First-principles data

crystal; symmetry; functional; avg. distance from P to its 4 NNs [angstrom]; avg. distance from As to its 4 NNs [angstrom]
Cd2Ge2As3P; C2; DFT (r2SCAN); 2.459; 2.544